DFT results

## Zr3Nb2Ir3 (P6_3/mcm, No. 193)
r²SCAN results
conventional cell volume: 294.9 Å³
number of formula units Z: 2

## NaWO3 (Pm-3m, No. 221)
r²SCAN results
conventional cell volume (Z = 1): 58.26 Å³

## CaGe2P2 (P4_2mc, No. 105)
r²SCAN results
conventional cell volume: 447.4 Å³
number of formula units Z: 4

## Ga5BP4Sb2 (P3m1, No. 156)
PET-OMAD-S (machine-learned potential) results
conventional cell volume: 252.4 Å³
number of atoms in the cell: 12